DFT results

B3 Cu2 Ir3 Pt1 (#38) | r2SCAN | absorption of a small sphere in water (400 to 700 nm): 14 μm²/μm³ | absorption of a small sphere in water (700 to 1350 nm): 5.2 μm²/μm³
As4 Ca2 Ga1 Ni3 (#115) | r2SCAN | absorption of a small sphere in water (400 to 700 nm): 17 μm²/μm³ | absorption of a small sphere in water (700 to 1350 nm): 7.8 μm²/μm³
Ag2 Ca1 Sn1 (#225) | r2SCAN | absorption of a small sphere in water (400 to 700 nm): 16 μm²/μm³ | absorption of a small sphere in water (700 to 1350 nm): 5.3 μm²/μm³
Cr1 Ga2 Sc6 (#189) | r2SCAN | absorption of a small sphere in water (400 to 700 nm): 18 μm²/μm³ | absorption of a small sphere in water (700 to 1350 nm): 6.1 μm²/μm³
Zr3Rh4Si4 (Immm) | r2SCAN | absorption of a small sphere in water (400 to 700 nm): 13 μm²/μm³ | absorption of a small sphere in water (700 to 1350 nm): 4.7 μm²/μm³
Bi1 Cr1 Se2 (#166) | r2SCAN+rVV10 | absorption of a small sphere in water (400 to 700 nm): 16 μm²/μm³ | absorption of a small sphere in water (700 to 1350 nm): 8.7 μm²/μm³
C1 V2 Zn1 (#160) | r2SCAN | absorption of a small sphere in water (400 to 700 nm): 14 μm²/μm³ | absorption of a small sphere in water (700 to 1350 nm): 4.8 μm²/μm³
Ag3 Sn1 Y2 (#69) | r2SCAN | absorption of a small sphere in water (400 to 700 nm): 25 μm²/μm³ | absorption of a small sphere in water (700 to 1350 nm): 6.9 μm²/μm³
Sc5Rh4Ag (P4/mmm) | r2SCAN | absorption of a small sphere in water (400 to 700 nm): 24 μm²/μm³ | absorption of a small sphere in water (700 to 1350 nm): 5.8 μm²/μm³
Al2 Ir2 Sr1 (#129) | r2SCAN | absorption of a small sphere in water (400 to 700 nm): 15 μm²/μm³ | absorption of a small sphere in water (700 to 1350 nm): 5.8 μm²/μm³
Sb4 Se1 Y5 (#139) | r2SCAN+rVV10 | absorption of a small sphere in water (400 to 700 nm): 13 μm²/μm³ | absorption of a small sphere in water (700 to 1350 nm): 5.4 μm²/μm³
Ta3 Zn4 (#139) | r2SCAN | absorption of a small sphere in water (400 to 700 nm): 13 μm²/μm³ | absorption of a small sphere in water (700 to 1350 nm): 6.0 μm²/μm³